Calculations on Nb4SiBi2 (space group I4/mcm) with PBEsol yield a bulk modulus B0 of 126 GPa. With r2SCAN+rVV10, we obtain for C9H10BF3N3P (space group P2_1) a bulk modulus B0 of 13 GPa.